Calculated properties

| crystal | symmetry | method | result |
|---|---|---|---|
| Nd-Ni-Sn compound Nd2Ni2Sn | Immm | DFT-PBEsol | unit cell volume (10 atoms) 206.6 Å³ |
| Au2CdGeSe2Te2 | Fmm2 | DFT-PBEsol | unit cell volume (32 atoms) 902.3 Å³; volume per atom 28.20 Å³ |
| KCaBN2 | I-4m2 | DFT-HSE06 | unit cell volume (Z = 2) 207.5 Å³; volume per atom 20.75 Å³ |
| zinc telluride ZnTe | - | PET-OMAD-S+D3(BJ) (machine-learned potential) | unit cell volume (8 atoms) 215.8 Å³ |
| hafnium zirconium platinum sulfide HfZrPtS6 | P3m1 | HSE06+D3(BJ) | unit cell volume 179.5 Å³; number of formula units Z 1 |
| SrCuScSe3 | Cmcm | DFT-r2SCAN | unit cell volume (Z = 4) 545.5 Å³ |
| sulvanite Cu3VS4 | P-43m | DFT-PBEsol | unit cell volume (8 atoms) 151.9 Å³ |
| Mg3Nd | Fm-3m | LDA+U | unit cell volume 404.2 Å³; number of formula units Z 4; volume per atom 25.26 Å³ |
| SiC | Imm2 | optB88-vdW | unit cell volume (12 atoms) 131.1 Å³; volume per atom 10.93 Å³ |
| SrAg2As2 | P4/nmm | DFT-PBEsol | unit cell volume 215.1 Å³; number of formula units Z 2 |
| ordered Ba0.5Sr0.5Hf0.5Ti0.5O3 | P42/mmc | DFT-PBEsol | unit cell volume 262.5 Å³; number of atoms in the cell 20; volume per atom 13.13 Å³ |
| NbPt9In2 | P4/mmm | DFT-r2SCAN | unit cell volume (12 atoms) 192.0 Å³; volume per atom 16.00 Å³ |
| Nb-Cr-Ru-Pd compound Nb5CrRuPd | Pmm2 | PET-OMat-S (machine-learned potential) | unit cell volume (Z = 1) 133.0 Å³ |
| rubidium palladium oxide Rb2PdO2 | Immm | DFT-r2SCAN | unit cell volume (10 atoms) 179.6 Å³ |
| GeS2 | I-42d | DFT-PBE | unit cell volume (Z = 4) 306.6 Å³; volume per atom 25.55 Å³ |
| SrIrGa3 | I4mm | SCAN | unit cell volume 202.1 Å³; number of formula units Z 2 |
| ZnCrSF5 | P1 | r²SCAN+U | unit cell volume 257.9 Å³; number of formula units Z 2; volume per atom 16.12 Å³ |
| Zr3Se2S | R32 | DFT (LDA) | unit cell volume (hexagonal axes, Z = 3) 331.9 Å³ |
| calcium beryllium phosphide CaBe2P2 | P-3m1 | DFT-r2SCAN | unit cell volume 80.10 Å³; number of atoms in the cell 5 |
| lanthanum rhodium bismuth oxide LaRhBiO6 | P312 | DFT-HSE06 | unit cell volume 128.7 Å³; number of formula units Z 1 |
| NaCl-type GaN | - | DFT (LDA) | unit cell volume 74.57 Å³; number of formula units Z 4 |
| rhombohedral Al4C3 | R-3m | PET-OMAD-S (machine-learned potential) | unit cell volume (hexagonal axes, 21 atoms) 241.2 Å³; volume per atom 11.49 Å³ |
| mercury cadmium zinc selenide HgCdZn2Se4 | Pmm2 | DFT (LDA) | unit cell volume 197.4 Å³; number of formula units Z 1 |
| manganese iron silicide MnFeSi2 | P21 | DFT-r2SCAN | unit cell volume 90.80 Å³; number of formula units Z 2; volume per atom 11.35 Å³ |